With r²SCAN+rVV10, we obtain for Mg3ZnTe4 (P-43m) a cell volume V of 256.3 Å³ and a number of atoms in the cell of 8. Calculations on Cd2SeSn2Te3 (R3m, no. 160) with rVV10 yield a cell volume V (hexagonal axes) of 721.9 Å³ and a number of formula units Z of 3. Calculations on Al4NiRhRu2 (R-3m, no. 166) with PW91 yield a cell volume (hexagonal axes) of 316.4 Å³ and a number of formula units Z of 3. With r²SCAN+rVV10, we obtain for C20F8I2O2 (P2_1/c, no. 14) a unit-cell volume (Z = 2) of 811.5 Å³. With r²SCAN+rVV10, we obtain for Ba2Ge3Si (Pnma, no. 62) a volume of the conventional unit cell of 713.3 Å³ and a number of atoms in the cell of 24. Calculations on Al2Au4ScTi (P4/mmm, no. 123) with BLYP yield a unit cell volume (8 atoms) of 146.6 Å³. With DFT-PBE, we obtain for Al3BN6Y2 (P3m1, no. 156) a unit cell volume (Z = 1) of 147.7 Å³. Calculations on As3Cd2CsMg2 (Pmmm, no. 47) with SevenNet-l3i5 (machine-learned potential) yield a conventional cell volume of 227.0 Å³ and a number of atoms in the cell of 8. With DFT-PBEsol, we obtain for Ga4BiSb3 (P-43m) a volume of the conventional unit cell of 234.4 Å³ and a number of formula units Z of 1. Calculations on MgS (P42/mnm) with MACE-MPA-0 (machine-learned potential) yield a cell volume (Z = 4) of 195.2 Å³. With vdW-DF2, we obtain for Cs2Hg3S4 (Ibam, no. 72) a cell volume (36 atoms) of 1197 Å³. Calculations on double perovskite Ba2InO6Ta with DFT-HSE06 yield a unit cell volume (40 atoms) of 570.0 Å³.